Calculated properties

| Compound | Symmetry | Theory | Result |
|---|---|---|---|
| GeSi4 | R3m | DFT (PBEsol) | volume of the unit cell (hexagonal axes) 615.5 Å³; number of formula units Z 6 |
| ZrLiRbTe3 | No. 11 | r2SCAN+rVV10 | unit-cell volume (12 atoms) 393.6 Å³; volume per atom 32.80 Å³ |
| LaSrKCl6 | No. 163 | r2SCAN+rVV10 | unit cell volume (18 atoms) 601.0 Å³ |
| rock-salt ZnS | No. 225 | DFT (r2SCAN) | volume of the conventional unit cell 129.8 Å³; number of formula units Z 4 |